Calculated properties

* BaPt6B3 in P1: r²SCAN states at Fermi level with spin-orbit coupling 0.27 per eV per atom